Calculated properties

Ta2PtAl3 (P3m1) by r²SCAN -> density of states within about 0.2 eV of the Fermi level 0.695 states/eV per atom